Calculated properties

[DFT-r2SCAN] Ni2VAl (Fm-3m) (remark: without LO-TO splitting): highest optical phonon frequency at Γ = 340 cm-1
[PET-OMat-S (machine-learned potential)] Hg2Zn3S3Se2 (R3m): lowest optical phonon frequency at Γ (imaginary shown as negative) = 22.66 cm-1, lattice thermal conductivity at 300 K, averaged over x, y and z = 1.101 W/(m K), phonon thermal conductivity κph in the plane normal to c at 300 K = 1.395 W/(m K), lattice thermal conductivity κL along c at 300 K = 0.511 W/(m K), average κL at 300 K (isotopically pure) = 1.114 W/(m K)
[DFT-HSE06] NaUI4 (C2/m): theoretical Eg^dir = 1.88 eV
[DFT-r2SCAN] Ni2Zn3Si (Fd-3m): phonon cutoff energy = 56 meV
[DFT-r2SCAN] LaAuO3 (Pbcm): C11 = 149 GPa, C12 = 75.1 GPa, C13 = 84.4 GPa, C22 = 161 GPa, C23 = 89.3 GPa, C33 = 280 GPa
[r2SCAN+rVV10] RaSr5Te6 (C2/m): avg. Bader vol. (Ra) = 32.3 Å3, avg. Bader vol. (Sr) = 21.0 Å3, avg. Bader vol. (Te) = 54.5 Å3
[DFT-r2SCAN] Rb3Sr2PaO6 (C2/m): convex hull distance ΔE_hull = 0.0 meV atom⁻¹, atomisation energy per atom = 5.23 eV atom⁻¹, mass per unit volume = 5.53 g cm⁻³, SOC-corrected formation energy = -2.797 eV atom⁻¹
[DFT-r2SCAN] ZnSiN2 (I-42d): powder SHG coefficient = 2.62 pm/V, d_max for E(2ω) ∥ E(ω) = 3.58 pm/V, Miller's ratio = 0.046 pm/V